Computed values

r²SCAN with spin–orbit coupling predicts that Al2Se5 in #12 has an undoped Seebeck coefficient at 900 K of -421 μV K⁻¹.